Ni_{Zn} in kesterite-type Cu₂ZnGeTe₄ was studied in r2SCAN+rVV10 with HSE06 band edges, where its (0/−1) acceptor level above the valence band equals 0.54 eV and its (0/−1) acceptor level below the conduction band equals 0.01 eV. V_{Ti}⁰ in YTi₂Ga₄ (I4/mmm) (in the titanium-rich limit) was studied in r2SCAN, where its unrelaxed formation energy E_f equals 2.23 eV and its ΔM_tot equals 0.9 μB. Within HSE06, Li₅PtO₅ (C2/m) is found to have a largest sphere-integrated Pt moment magnitude of 0.39 μB and a largest sphere-integrated O moment magnitude of 0.28 μB. YBiO4 (P4/nbm) was studied in r2SCAN, where its magnetic moment per atom equals 0.00 Bohr magnetons per atom.